According to r²SCAN, CoNi4Zn (P4/mmm) has a 3d-projected local density of states at the Fermi level per eV per cobalt atom of 0.90, a 3d-projected local density of states at the Fermi level per eV per nickel atom of 0.78 and a 3d-projected local density of states at the Fermi level per eV per zinc atom of 0.012.